{"formula": "Zr2PdAl6", "sg": "#164", "xc": "r2SCAN", "g(EF) [per eV per atom]": 0.23}
{"formula": "Cs2MgNp2S6", "sg": "#12", "xc": "r2SCAN+rVV10", "E_above_hull [meV per atom]": 0.0, "energy of cohesion [eV/atom]": 4.64, "density ρ [g/cm^3]": 4.79}
{"formula": "Ag2CdSiTe3Se", "sg": "#8", "xc": "r2SCAN+rVV10 and r2SCAN", "elastic constant C46 [GPa]": -0.1}
{"formula": "Ag3Sc(AsO4)2", "sg": "C2/m", "case": "holes", "xc": "HSE06 + spin-orbit coupling", "remark": "The holes are so heavy that they may hop rather than move in bands, which the calculation assumes", "absolute Seebeck coefficient S(T = 900 K) at doping level N = 1e+18 cm⁻³ [μV K⁻¹]": 799, "absolute Seebeck coefficient S(T = 900 K) at doping level N = 1e+19 cm⁻³ [μV K⁻¹]": 600, "absolute Seebeck coefficient S(T = 900 K) at doping level N = 1e+20 cm⁻³ [μV K⁻¹]": 402, "absolute Seebeck coefficient S(T = 900 K) at doping level N = 1e+21 cm⁻³ [μV K⁻¹]": 197}
{"formula": "Sn6SSeTe4", "sg": "P3m1", "xc": "rVV10", "minimum optical phonon frequency ω_min at the Γ point (imaginary modes negative) [cm⁻¹]": 10.53}
{"formula": "LuOI", "sg": "P4/nmm", "case": "at 600 K", "xc": "r2SCAN+rVV10", "cubic anharmonic force as a percentage of the harmonic force at classical thermal displacements": 21, "four-phonon scattering as a percentage of all scattering of heat-carrying phonons": 18, "coherence contribution to lattice thermal conductivity in percent": 7}
{"formula": "Ba2ZnSi", "sg": "Amm2", "xc": "r2SCAN", "atomic volume [Å³/atom]": 34}
{"formula": "strontium diarsenate (Sr2As2O7)", "sg": "#12", "xc": "r2SCAN", "shear modulus [GPa]": 27, "modulus of elasticity [GPa]": 73}
{"formula": "O0.625Al0.25Hf0.125 glass", "case": "Cu at an interstitial site (Cu(i)), average over defect sites, EF − E_VBM = 0 eV, fcc Cu reference", "xc": "r2SCAN", "remark": "the same calculation in HSE06 failed its lab check; a learned potential made the glass", "formation energy for q = +3 [eV]": -1.74, "formation energy for q = +2 [eV]": -2.19, "formation energy for q = +1 [eV]": -0.83, "formation energy for q = 0 [eV]": 3.28, "formation energy for q = -1 [eV]": 6.79}
{"formula": "BaPd4Ga4", "sg": "#87", "xc": "r2SCAN", "abs(CQ) for Pd [MHz]": 58.1, "highest pure quadrupole resonance frequency of palladium [MHz]": 17.3, "zz component of the Ga electric-field-gradient tensor in its principal axis system [×10²¹ V/m²]": 10.6, "asymmetry parameter of the electric field gradient at Ga": 0.37, "abs(CQ) for Ga [MHz]": 43.8, "highest pure quadrupole resonance frequency of gallium [MHz]": 22.4}
{"formula": "Si (001)–BaSi interface, with segregated Sc", "xc": "r2SCAN", "areal energy density of the interface [J m-2]": 0.23}
{"formula": "La2Ni7Al12", "sg": "#174", "xc": "r2SCAN", "atomic volume [Å³/atom]": 15}
{"formula": "Mg2In2Se5", "sg": "P-3m1", "case": "In on Se's site, site 2d at 1/3 2/3 0.4", "xc": "HSE06", "remark": "further charges may be stable", "(+/0) donor level above the valence band [eV]": 1.00, "(+/0) donor level below the conduction band [eV]": 0.45, "(0/−) acceptor level above the valence band [eV]": 1.04, "(0/−) acceptor level below the conduction band [eV]": 0.41}
{"formula": "K2CaSi2O5(CO3)", "sg": "#182", "xc": "r2SCAN", "⟨V_Bader⟩(K) [Å^3]": 18.9, "⟨V_Bader⟩(Ca) [Å^3]": 11.6, "⟨V_Bader⟩(Si) [Å^3]": 2.8, "⟨V_Bader⟩(C) [Å^3]": 3.5, "⟨V_Bader⟩(O) [Å^3]": 16.8}
{"formula": "Al4GeO8", "sg": "C2/m", "case": "F on O's site, site 4i at 0.17 0 0.22, in the growth that favours it most", "xc": "r2SCAN with HSE06 band edges", "defect formation energy ΔHD,q (q = +1, EF = EV) [eV]": -2.29, "defect formation energy ΔHD,q (q = 0, EF = EV) [eV]": 2.84, "defect formation energy ΔHD,q (q = -1, EF = EV) [eV]": 7.69}
{"formula": "NiAl (110) on TaAs (001)", "xc": "r2SCAN+rVV10", "shortest interatomic distance across the interface [Å]": 2.49, "contact potential difference V_CPD [eV]": 0.609}
{"formula": "Sr2FeGa3", "sg": "#194", "xc": "r2SCAN + spin-orbit coupling", "Fe orbital moment for magnetization along the a axis [μ_B]": 0.064}
{"formula": "MnSO3·3H2O", "sg": "P21/c", "xc": "r2SCAN+U+rVV10", "in-plane conduction-band effective mass [m0]": 9.2, "m*_DOS (electrons) [m0]": 7.6, "Nc at 300 K [per cm³]": 5.3e+20, "energy distance to the next-lowest conduction band with the same spin orientation [eV]": 0.00, "effective mass (holes) [m0]": 19, "in-plane hole effective mass [m0]": 14}
{"formula": "Li8N2Te", "sg": "I41md", "case": "Li vacancy, site 16c at 0.19 0.25 0.55", "xc": "r2SCAN with HSE06 band edges", "remark": "further charges may be stable", "N_unpaired (q = 0)": 1, "N_unpaired (q = -1)": 0.00}
{"formula": "NaEuSiO4", "sg": "#62", "xc": "r2SCAN", "zz component of the Na electric-field-gradient tensor in its principal axis system [×10²¹ V/m²]": 1.18, "asymmetry parameter of the electric field gradient at Na": 0.52, "abs(CQ) for Na [MHz]": 2.96, "highest pure quadrupole resonance frequency of sodium [MHz]": 1.55, "zz component of the Si electric-field-gradient tensor in its principal axis system [×10²¹ V/m²]": -1.88, "asymmetry parameter of the electric field gradient at Si": 0.96}
{"formula": "Cu2Au3Zn4", "sg": "#71", "xc": "r2SCAN", "avg. Im ε_inter for λ from 800 to 2500 nm": 40}
{"formula": "tritin tetraoxide (Sn3O4)", "sg": "#135", "measured": "Sn3O4 (phase not stated): optical gap = 2.73 eV (microwave-hydrothermal flower-like microspheres)", "xc": "r2SCAN", "computed band-gap energy [eV]": 1.9}
{"formula": "SrNiPtGa2", "sg": "#129", "xc": "r2SCAN", "zz component of the Sr electric-field-gradient tensor in its principal axis system [×10²¹ V/m²]": 2.26, "asymmetry parameter of the electric field gradient at Sr": 0.00, "abs(CQ) for Sr [MHz]": 16.7, "highest pure quadrupole resonance frequency of strontium [MHz]": 2.78, "zz component of the Ni electric-field-gradient tensor in its principal axis system [×10²¹ V/m²]": 1.55, "asymmetry parameter of the electric field gradient at Ni": 0.00}
{"formula": "Cs3BaMn2F9", "sg": "#164", "xc": "r2SCAN+U", "E_above_hull [meV per atom]": 33, "density ρ [g/cm^3]": 4.81}
{"formula": "SnSi2P3", "sg": "#1", "xc": "rVV10", "remark": "doubtful: it relaxed to a cell whose proportions differ from the given one's by over 8%", "enthalpy of formation [eV/atom]": -0.1}
{"formula": "Se4O9", "sg": "#148", "case": "-3% isotropic strain within the (0001) plane", "xc": "rVV10", "minimum optical phonon frequency ω_min at the Γ point (imaginary modes negative) [cm⁻¹]": 70.12}
{"formula": "ordered In0.75Ga0.25TaO4", "sg": "#5", "case": "fixed In3GaV4O16 cell", "xc": "HSE06", "average nearest-neighbor distance [Å]": 1.908, "average distance from the Ta site to its 6 nearest neighbors [Å]": 1.962}
{"formula": "Al2Se5", "sg": "#87", "xc": "r2SCAN+rVV10", "elastic constant C11 [GPa]": 63.2, "elastic constant C12 [GPa]": -4.3, "elastic constant C13 [GPa]": 16.6, "elastic constant C33 [GPa]": 107, "elastic constant C44 [GPa]": 24.1, "elastic constant C66 [GPa]": 22.3}
{"formula": "Y3Ag4Sn4", "sg": "#71", "xc": "r2SCAN", "density ρ [g/cm^3]": 7.63}
{"formula": "largely disordered Sc3Ir/a-Al2O3 gate stack, interfacial oxygen 2 nm⁻²", "xc": "r2SCAN", "remark": "a learned potential made the glass; this method failed its lab check", "effective metal work function [eV]": 3.606}
{"formula": "L12 MgPt3", "xc": "r2SCAN", "unscreened plasma energy ħω_pl [eV]": 6.7, "vF,rms [×10⁶ m/s]": 0.52, "logarithmic average phonon frequency ω_log [meV]": 13, "coupling-weighted RMS phonon energy [meV]": 14, "electron-phonon coupling constant λ times mean square phonon energy [meV²]": 100, "energy below which phonons contribute 50% of the EPC constant λ [meV]": 13}
{"formula": "La18Ni12O41", "sg": "Cm", "xc": "r2SCAN+U", "E_above_hull [meV per atom]": 17, "density ρ [g/cm^3]": 6.98}